Compound, Symmetry, System, Method, Remark, Result, measured
NiP2TeO8, "P2_1/m, #11", -, r2SCAN+U, -, hole mass (at 8° from [101]) 3.6 m_e; hole mass (along b) 8.7 m_e; hole mass (at 26° from a) 20 m_e, -
BaGe6, "Cmcm, #63", -, DFT (r2SCAN), -, plasma energy 4.5 eV; root mean square Fermi speed 0.71 ×10⁶ m/s; states of both spins at Fermi level 0.35 per eV per atom; electron phonon coupling lambda 0.66; transport electron phonon coupling 0.73; phonon energy below which half of the transport coupling lies 9.6 meV, -
Co2FeS4, Fd-3m, at 600 K, DFT (r2SCAN), -, lattice thermal conductivity 7.0 W/(m K); isotopically pure lattice thermal conductivity 7.1 W/(m K); lattice thermal conductivity in 100 nm grains 4.8 W/(m K); lattice thermal diffusivity 2.7 mm²/s; isochoric heat capacity 2.59 MJ/(m³ K); heat capacity weighted anharmonic linewidth percent of frequency 1.5, -
YAgMnCl6, "P-31c, #163", -, r2SCAN+U+rVV10, -, electron density of states mass 2.3 m_e; effective density of conduction states at 300 K 8.8e+19 per cm³; distance to the next conduction band of its spin 0.25 eV; hole mass 2.7 m_e; hole density of states mass 3.3 m_e; effective density of valence states at 300 K 1.5e+20 per cm³, -
L1₂-ordered Pt3Ag, -, "Ag 3d level, reference: silver, in space group 225", DFT (r2SCAN), -, binding energy from the Fermi level 367.57 eV; binding energy shift -0.73 eV; initial state part of the shift -0.53 eV; screening part of the shift -0.20 eV, -
TiSn7O16, "Immm, #71", "antisite titanium on the tin sublattice (TiSn), 4i site at (0, 0, 0.25), under the growth conditions most favorable for the defect", r2SCAN with HSE06 band edges, -, formation energy with Fermi level in mid gap 0.20 eV, -
CoNiGeSi3, R3m, -0.8% uniaxial strain along [0001], hybrid DFT (HSE06), -, "density of states within about 0.2 eV of the Fermi level 0.153 states/eV per atom; energy relative to the unstrained cell 0.480 meV/atom; uniaxial stress, positive in tension -1.708 GPa", -
Ti3AlC4, Pm-3m, "(210) surface, ending in TiAlC2 over Ti2C2", DFT (r2SCAN), -, work function 4.79 eV, -
SrMoF6, R-3, -, r2SCAN+U shifted to the HSE06 gap, -, theoretical onset above band gap 3.23 eV; onset of direct absorption at 10 per μm 5.79 eV; direct absorption at 589 nm 0.00 per μm; efficiency of an ideal solar cell 0.5 μm thick by direct absorption 1.3 %, -
FeVSe3, "P1, #1", -, r2SCAN+rVV10, -, cohesive energy 4.21 eV/atom; density 5.30 g/cm³, -
Sr2AgAuO4, C2/m, +0.5% biaxial strain in the (100) plane, DFT-PBEsol, -, lowest optical phonon at the zone centre (negative if imaginary) 59.11 cm⁻¹, -
Zr3AuN, "Pm-3m, #221", -, DFT (r2SCAN), -, states at the Fermi level per eV per atom of its element (Zr 4d) 0.83; states at the Fermi level per eV per atom of its element (Au 5d) 0.17; states at the Fermi level per eV per atom of its element (N 2p) 0.052, -
Cs2ThAt6, Fm-3m, -, r2SCAN+rVV10, -, energy above hull 0.0 meV/atom; density 6.39 g/cm³; formation energy with spin-orbit coupling -1.266 eV/atom, -
In(101) on BeO(10−10), -, -, r2SCAN+rVV10, this method failed a lab check: a work of adhesion's change between two substrates, work of separation 0.380 J/m²; work of adhesion (at most twice the metal's surface energy) 0.379 J/m², -
HfTaB4, "P6/mmm, #191", "(11-20) face, 9.3-Å-thick slab", hybrid DFT (HSE06), -, work function 4.96 eV, -
A-type terbium(III) oxide, -, -, DFT (r2SCAN), 4f levels left out, energy above hull 37 meV/atom; density 8.85 g/cm³, Tb2O3 (Ia-3): density 7.87 g/cm³
Cs4BeSb2, "R-3m, #166", -, r2SCAN+D3(BJ)-ATM, -, theoretical smallest direct gap 1.666 eV, -
K2PdS2, "Immm, #71", temp. 600 K, DFT (r2SCAN), -, lattice thermal conductivity 1.7 W/(m K); isotopically pure lattice thermal conductivity 1.7 W/(m K); lattice thermal conductivity in 100 nm grains 1.5 W/(m K); lattice thermal diffusivity 1.0 mm²/s; isochoric heat capacity 1.69 MJ/(m³ K); heat capacity weighted anharmonic linewidth percent of frequency 4.9, -
SrIr2As2, "I4/mmm, #139", -, DFT (r2SCAN), -, shear modulus 30.0 GPa; Young's modulus 81.8 GPa; Poisson ratio 0.36; density 10.2 g/cm³; hydrostatic bulk modulus 91.5 GPa; universal anisotropy index 7.5, -
MnRuBe4, "F-43m, #216", -, DFT (r2SCAN), -, magnetic moment 0.51 μB/atom, -
SrAg2Se2, "P-3m1, #164", n-type conduction, HSE06 + spin-orbit coupling, -, Seebeck coefficient at 300 K (doping 1e+18 per cm³) -254 μV/K; Seebeck coefficient at 300 K (doping 1e+19 per cm³) -95 μV/K; Seebeck coefficient at 300 K (doping 1e+20 per cm³) -26 μV/K, -
GdRu2Ge2, "I4/mmm, #139", "(001) face, outermost layer half a layer of Gd, subsurface Ge", DFT (r2SCAN), -, work function 2.59 eV, -
Ni4CuSb, C2/m, -, DFT (r2SCAN), -, interband ε2 (3 eV) 9.8; interband ε2 (5 eV) 8.1, -
AlVO3, "P-1, #2", "(010) face, outermost layer O, subsurface Al", r2SCAN+U, -, outer atoms move out from slab middle (O) 0.16 Å, -